formula, symmetry, functional, result
BaCu4P2, No. 65, DFT (r2SCAN), elastic tensor component C44 34.1 GPa; elastic tensor component C55 15.1 GPa; elastic tensor component C66 38.1 GPa
Sr2IrAu3Ga4, No. 115, DFT (r2SCAN), elastic tensor component C11 112 GPa; elastic tensor component C12 50.0 GPa; elastic tensor component C13 77.0 GPa; elastic tensor component C33 126 GPa; elastic tensor component C44 43.1 GPa; elastic tensor component C66 9.0 GPa
Hf2Mn3Co, No. 166, DFT (r2SCAN), elastic tensor component C11 238 GPa; elastic tensor component C12 62.8 GPa; elastic tensor component C13 58.0 GPa; elastic tensor component C33 250 GPa; elastic tensor component C44 86.3 GPa; elastic tensor component C14 14.9 GPa
KGeTe3, P-1, r2SCAN+rVV10, elastic tensor component C44 6.1 GPa; elastic tensor component C55 11.5 GPa; elastic tensor component C66 8.2 GPa; elastic tensor component C14 -0.9 GPa; elastic tensor component C15 -2.6 GPa; elastic tensor component C16 5.5 GPa
TaMnRu2, No. 123, DFT (r2SCAN), elastic tensor component C11 395 GPa; elastic tensor component C12 132 GPa; elastic tensor component C13 183 GPa; elastic tensor component C33 384 GPa; elastic tensor component C44 142 GPa; elastic tensor component C66 113 GPa
NiPdAuIn, Pmmm, DFT (r2SCAN), elastic tensor component C44 60.4 GPa; elastic tensor component C55 86.5 GPa; elastic tensor component C66 82.3 GPa
C12H15N3S2, No. 9, r2SCAN+rVV10, elastic tensor component C44 7.5 GPa; elastic tensor component C55 7.2 GPa; elastic tensor component C66 11.7 GPa; elastic tensor component C15 0.1 GPa; elastic tensor component C25 3.2 GPa; elastic tensor component C35 -0.8 GPa
Sc2InAl2, No. 65, DFT (r2SCAN), elastic tensor component C44 53.8 GPa; elastic tensor component C55 82.7 GPa; elastic tensor component C66 66.1 GPa
CuCoF6, C2/m, r2SCAN+U+rVV10, elastic tensor component C46 1.8 GPa
WPt2Si3, Pmc21, DFT (r2SCAN), elastic tensor component C44 70.0 GPa; elastic tensor component C55 109 GPa; elastic tensor component C66 144 GPa
Sc2Rh3Sn2, No. 160, DFT (r2SCAN), elastic tensor component C11 242 GPa; elastic tensor component C12 102 GPa; elastic tensor component C13 93.8 GPa; elastic tensor component C33 226 GPa; elastic tensor component C44 70.5 GPa; elastic tensor component C14 4.9 GPa
MoTeS, No. 160, r2SCAN+rVV10 and r2SCAN, elastic tensor component C11 177 GPa; elastic tensor component C12 42.8 GPa; elastic tensor component C13 15.8 GPa; elastic tensor component C33 49.8 GPa; elastic tensor component C44 19.6 GPa; elastic tensor component C14 4.8 GPa
WMnCo, No. 74, DFT (r2SCAN), elastic tensor component C44 184 GPa; elastic tensor component C55 180 GPa; elastic tensor component C66 141 GPa
In(TeO3)Cl, No. 14, r2SCAN+rVV10, elastic tensor component C44 43.0 GPa; elastic tensor component C55 21.0 GPa; elastic tensor component C66 11.5 GPa; elastic tensor component C15 2.3 GPa; elastic tensor component C25 -4.8 GPa; elastic tensor component C35 -18.6 GPa
Y3CO2, Immm, DFT (r2SCAN), elastic tensor component C44 88.8 GPa; elastic tensor component C55 111 GPa; elastic tensor component C66 106 GPa
SrHCl3, P21/c, DFT (r2SCAN), elastic tensor component C11 38.6 GPa; elastic tensor component C12 22.0 GPa; elastic tensor component C13 25.6 GPa; elastic tensor component C22 36.4 GPa; elastic tensor component C23 19.9 GPa; elastic tensor component C33 44.4 GPa
YIrF6, R-3, DFT (r2SCAN), elastic tensor component C11 29.0 GPa; elastic tensor component C12 -2.7 GPa; elastic tensor component C13 18.8 GPa; elastic tensor component C33 54.1 GPa; elastic tensor component C44 31.7 GPa; elastic tensor component C14 -14.3 GPa
SrLa2Ni4Ga2, No. 12, DFT (r2SCAN), elastic tensor component C44 34.8 GPa; elastic tensor component C55 24.9 GPa; elastic tensor component C66 14.3 GPa; elastic tensor component C15 -8.0 GPa; elastic tensor component C25 0.4 GPa; elastic tensor component C35 14.0 GPa
Ti3NiIr2Al3, P-62m, DFT (r2SCAN), elastic tensor component C11 312 GPa; elastic tensor component C12 138 GPa; elastic tensor component C13 122 GPa; elastic tensor component C33 277 GPa; elastic tensor component C44 109 GPa
Sb11S18, No. 1, r2SCAN+rVV10, elastic tensor component C45 1.4 GPa; elastic tensor component C46 1.0 GPa; elastic tensor component C56 -1.6 GPa
BaCoNiGe2, No. 119, DFT (r2SCAN), elastic tensor component C11 137 GPa; elastic tensor component C12 8.5 GPa; elastic tensor component C13 46.2 GPa; elastic tensor component C33 70.0 GPa; elastic tensor component C44 40.5 GPa; elastic tensor component C66 24.7 GPa
Ca7Si3N2, No. 10, DFT (r2SCAN), elastic tensor component C44 38.0 GPa; elastic tensor component C55 45.4 GPa; elastic tensor component C66 39.4 GPa; elastic tensor component C15 -6.7 GPa; elastic tensor component C25 7.2 GPa; elastic tensor component C35 2.9 GPa
Ti4MnCu3, No. 123, DFT (r2SCAN), elastic tensor component C11 218 GPa; elastic tensor component C12 112 GPa; elastic tensor component C13 126 GPa; elastic tensor component C33 180 GPa; elastic tensor component C44 60.9 GPa; elastic tensor component C66 59.8 GPa
CaMnF6, No. 225, r2SCAN+U, elastic tensor component C11 167 GPa; elastic tensor component C12 13.2 GPa; elastic tensor component C44 9.7 GPa